With r²SCAN+U, we obtain for K2Co(H2P2O7)2·2H2O (space group P-1) a ΔHf of -1.9 eV atom⁻¹. With r2SCAN meta-GGA, we obtain for YbMgSi (space group Pnma) a ΔHf of -0.5 eV atom⁻¹. Calculations on Ba10Ge7O3 (space group P-6m2) with r²SCAN+rVV10 yield a ΔHf of -1.3 eV atom⁻¹. Calculations on TaW2Mo2C5 (space group P3m1) with r2SCAN meta-GGA yield a ΔHf of -0.2 eV atom⁻¹. Calculations on Fe2Ir4GaAl (space group P4/mmm) with r2SCAN meta-GGA yield a ΔHf of -0.5 eV atom⁻¹. Calculations on ordered Sr0.75Ca0.25F2 (space group I4/mmm) with SevenNet-0 (machine-learned potential) yield a ΔHf of -3.9 eV atom⁻¹. Calculations on B5H11 (space group P21/c) with r²SCAN+rVV10 yield a ΔHf of 0.0 eV atom⁻¹. Calculations on ScGe2SbSeS4 (space group Cm) with r²SCAN+rVV10 yield a ΔHf of -0.8 eV atom⁻¹. Calculations on Ti3ZnB4 (space group Pmmm) with DFT (PBEsol) yield a ΔHf of -0.9 eV atom⁻¹. Calculations on ZnGeSiO5 (space group R3m) with r2SCAN meta-GGA yield a ΔHf of -2.0 eV atom⁻¹. Measurements on RbBrCl2 (phase not stated) find a formation enthalpy of -116.2 kcal/mol, or -1.26 eV/atom (298 K). Calculations on RbBrCl2 (space group R-3m) with r2SCAN meta-GGA yield a ΔHf of -1.3 eV atom⁻¹. With r2SCAN meta-GGA, we obtain for CaLaCu2Si2 (space group P-3m1) a ΔHf of -0.6 eV atom⁻¹.